We ran DFT-r2SCAN on Th6Mn23-type Lu6Fe23 and found that its E_hull is 0.0 meV per atom, its cohesive energy is 4.67 eV per atom, its DOS(E_F) is 0.33 per eV per atom, its unrenormalised electronic heat capacity coefficient is 22.6 mJ/(mol K²) and its mass per unit volume is 9.12 g cm⁻³.
We ran DFT-r2SCAN on Ti5ON4 [#71] and found that its E_hull is 35 meV per atom, its cohesive energy is 6.62 eV per atom, its DOS(E_F) is 0.50 per eV per atom, its unrenormalised electronic heat capacity coefficient is 11.8 mJ/(mol K²) and its mass per unit volume is 5.42 g cm⁻³.
We ran DFT-r2SCAN on EuAu5Ga [#119] and found that its E_hull is 5 meV per atom, its cohesive energy is 3.63 eV per atom, its DOS(E_F) is 0.41 per eV per atom, its unrenormalised electronic heat capacity coefficient is 6.79 mJ/(mol K²), its mass per unit volume is 14.68 g cm⁻³ and its E_form (SOC) is -0.471 eV per atom.
We ran DFT-r2SCAN on ScV4Mn5 [#123] and found that its E_hull is 25 meV per atom, its cohesive energy is 4.06 eV per atom, its DOS(E_F) is 0.77 per eV per atom, its unrenormalised electronic heat capacity coefficient is 18.2 mJ/(mol K²) and its mass per unit volume is 5.95 g cm⁻³.
When NbPdS2 [#194] is calculated with DFT-r2SCAN, the E_hull is 50 meV per atom, the cohesive energy is 5.03 eV per atom, the DOS(E_F) is 0.45 per eV per atom, the unrenormalised electronic heat capacity coefficient is 4.28 mJ/(mol K²) and the mass per unit volume is 6.09 g cm⁻³.
When Ca6GaAl [I4/mmm] is calculated with DFT-r2SCAN, the E_hull is 66 meV per atom, the cohesive energy is 2.55 eV per atom, the DOS(E_F) is 0.79 per eV per atom, the unrenormalised electronic heat capacity coefficient is 14.96 mJ/(mol K²) and the mass per unit volume is 2.07 g cm⁻³.
When Ti3Ir2Pd [P4/mmm] is calculated with DFT-r2SCAN, the E_hull is 19 meV per atom, the cohesive energy is 6.22 eV per atom, the DOS(E_F) is 0.77 per eV per atom, the unrenormalised electronic heat capacity coefficient is 10.92 mJ/(mol K²), the mass per unit volume is 11.6 g cm⁻³ and the E_form (SOC) is -0.812 eV per atom.
When Pt3Ga2Bi [#63] is calculated with DFT-r2SCAN, the E_hull is 55 meV per atom, the cohesive energy is 4.68 eV per atom, the DOS(E_F) is 0.37 per eV per atom, the unrenormalised electronic heat capacity coefficient is 5.16 mJ/(mol K²), the mass per unit volume is 13.8 g cm⁻³ and the E_form (SOC) is -0.451 eV per atom.
We ran DFT-r2SCAN on YMg6Zn2 [#123] and found that its E_hull is 36 meV per atom, its cohesive energy is 2.05 eV per atom, its DOS(E_F) is 0.52 per eV per atom, its unrenormalised electronic heat capacity coefficient is 10.98 mJ/(mol K²) and its mass per unit volume is 3.12 g cm⁻³.
When Ca2Ag2Al3 [#12] is calculated with DFT-r2SCAN, the E_hull is 50 meV per atom, the cohesive energy is 3.24 eV per atom, the DOS(E_F) is 0.43 per eV per atom, the unrenormalised electronic heat capacity coefficient is 7.07 mJ/(mol K²) and the mass per unit volume is 4.19 g cm⁻³.
We ran r²SCAN+rVV10 on TlCeNiSe3 [#11] and found that its E_hull is 86 meV per atom, its cohesive energy is 4.37 eV per atom, its DOS(E_F) is 0.73 per eV per atom, its unrenormalised electronic heat capacity coefficient is 10.32 mJ/(mol K²) and its mass per unit volume is 6.36 g cm⁻³.
We ran DFT-r2SCAN on CaIr6Ga12 [R-3m] and found that its E_hull is 85 meV per atom, its cohesive energy is 4.62 eV per atom, its DOS(E_F) is 0.30 per eV per atom, its unrenormalised electronic heat capacity coefficient is 13.3 mJ/(mol K²), its mass per unit volume is 10.49 g cm⁻³ and its E_form (SOC) is -0.460 eV per atom.